{"compound": "monoclinic ordered RuGe0.5Si0.5", "space_group": "P2_1/m, No. 11", "method": "MACE-MPA-0 (machine-learned potential)", "conventional cell volume [Å³]": 115.3, "number of atoms in the cell": 8}